Computed values

[DFT-HSE06] InGaZnO4 (P2/m), nearest-neighbor Sn_In–F_i pair, ordered alloy phase (remark: Sn_In–F_i(+1) is lower with its parts further apart; the host may rearrange around Sn_In–F_i(+1); Sn_In–F_i(0) is lower with its parts further apart; Sn_In–F_i can rearrange into a lower defect): (1+/0) donor level above the valence band = 0.48 eV, (1+/0) donor level below the conduction band = 2.51 eV